We ran r2SCAN on Sc4CuIn3 in P4/mmm and found that its conventional cell volume (Z = 1) is 167.9 Å³.
When Ca3SeTe2 in P-6m2, No. 187 is calculated with PBEsol, the unit cell volume (Z = 1) is 176.7 Å³ and the volume per atom is 29.44 Å³.
We ran r2SCAN on In2AlPAs2 in Pm, No. 6 and found that its volume of the conventional unit cell is 307.1 Å³ and its number of atoms in the cell is 12.
When WAs4 in C2/c, No. 15 is calculated with SevenNet-0 (machine-learned potential) (remark: doubtful: it relaxed to a cell whose proportions differ from the given one's by over 8%), the unit-cell volume is 399.5 Å³ and the number of formula units Z is 4.